Calculated properties

Within r2SCAN, monoclinic Ag2Cu4Sr3 (C2/m, No. 12) is found to have a hyperbolic bandwidth of 0.00 eV and an avg. Im ε_inter for λ from 800 to 2500 nm of 20.